Q: What does r2SCAN+U give for triclinic MoScSr2O6 (space group P-1, #2)?
A: The total magnetic moment is 0.00 μB per formula unit.